First-principles data

We ran GGA-PBEsol on Cu1 Ir1 (001) (P4/nmm) (14.0 Å thick film) and found that its surface energy is 3.8 J/m2.
We ran r2SCAN meta-GGA on ordered Cs0.5Rb0.5LiZnO2 (C222) (-1% uniaxial strain parallel to [001]) and found that its static dielectric constant κ is 13.
We ran r2SCAN+U on Cl3 Cu5 Na1 O8 Se2 (Pnma) and found that its magnetic moment per atom is 0.0 μB per atom.
We ran r2SCAN meta-GGA on Mo1 Ta1 W1 (100) (Fmm2) (6.4 Å thick film) and found that its mean nearest-neighbor separation is 2.593 Å, its vertical distance between the film's topmost and bottommost nuclei is 4.792 Å and its min. internuclear distance is 2.555 Å.
We ran r2SCAN meta-GGA on Au2 Cu1 In3 Sc3 (P-62m) and found that its dip position in the reflection spectrum is 440 nm and its minimum reflectance of the dip is 44 %.
When Ir3 Ru1 (11-20) (R-3m) (4.0 Å thick film) is calculated with GGA-PBEsol, the surface energy is 3.3 J/m2.
When chalcopyrite CuAlS2 (I-42d) (at 8 GPa) is calculated with HSE06 hybrid DFT, the theoretical band gap E_g is 3.0 eV. In experiments on CuAlS2 (chalcopyrite, I-42d) at ambient pressure, the band gap is 3.5 eV.
We ran r2SCAN meta-GGA on Be3 F9 Rb1 Zn1 (P-6c2) (temperature: 300 K) and found that its lattice thermal conductivity κ_L of an individual 100 nm crystallite along the a axis is 0.90 W/m·K and its lattice thermal conductivity along the b axis within a single 100 nm grain is 0.90 W/m·K.
When Sr2TcO4 (I4/mmm) (at 600 K) is calculated with r2SCAN meta-GGA, the lattice component of thermal conductivity (κ_l) is 3.0 W/m·K, the isotopically pure lattice thermal conductivity is 3.0 W/m·K, the κ_lat (grain size 100 nm) is 2.5 W/m·K, the lattice thermal diffusivity (D_lat) is 1.1 mm²/s, the constant-volume heat capacity is 2.80 MJ/(m³ K) and the mode-heat-capacity-weighted average anharmonic linewidth as a percentage of frequency is 6.3.
When Ga1 Ge2 La1 Mg1 (P3m1) is calculated with r2SCAN meta-GGA, the average QTAIM charge of La is 1.52 e, the average QTAIM charge of Mg is 1.56 e, the average QTAIM charge of Ga is 0.08 e and the average QTAIM charge of Ge is -1.58 e.
When Cl6 K1 Li1 Ru1 (P-31c) is calculated with r2SCAN+rVV10, the E_form is -1.4 eV atom⁻¹.
We ran DD-PBE0 on Ca3 O5 Sn1 (I4/mcm) and found that its theoretical band gap E_g is 3.1 eV.
When Va_V in Ag1 Mg1 O4 V1 (Pnma) (μ_i fixed by the host's decomposition phases) is calculated with r2SCAN with HSE06 band edges (remark: further charges may be stable), the defect formation energy at the valence band maximum (q = +2) is 2.88 eV, the defect formation energy at the valence band maximum (q = -1) is 5.67 eV, the defect formation energy at the valence band maximum (q = -2) is 7.50 eV and the defect formation energy at the valence band maximum (q = -3) is 10.09 eV.
When Ag4 Au1 Zn2 (Pbam) is calculated with r2SCAN meta-GGA, the bare intraband plasma frequency ħω_p is 6.97 eV, the smallest eigenvalue of the unscreened plasma frequency tensor is 6.27 eV, the localised surface plasmon Q factor (−ε_1/ε_2) for 633 nm light is 1.7, the solar absorptance of an opaque sample is 20 %, the visible light transmittance of a 10 nm film is 31 % and the width of the photon-energy range with hyperbolic dispersion is 0.00 eV.
When Cu4 Gd4 Rb2 S9 (C2/m) is calculated with r2SCAN meta-GGA, the Rb a-axis RMS displacement at 298 K is 0.122 Å, the √⟨u_b²⟩ of Rb at 298 K is 0.119 Å, the rms thermal displacement of Rb atoms parallel to c at 298 K is 0.142 Å, the Gd a-axis RMS displacement at 298 K is 0.089 Å, the √⟨u_b²⟩ of Gd at 298 K is 0.079 Å and the rms thermal displacement of Gd atoms parallel to c at 298 K is 0.084 Å.
When Ca1 O4 Ti2 (I41/a) is calculated with r2SCAN+U shifted to the HSE06 gap, the theoretical E_onset − E_g is 0.18 eV, the optical absorption edge at 10 μm⁻¹ (direct transitions only) is 2.91 eV, the optical absorption coefficient for vertical transitions at a wavelength of 589 nm is 0.00 per μm and the theoretical maximum power conversion efficiency of a 0.5 μm thick solar cell from direct absorption is 12.5 %.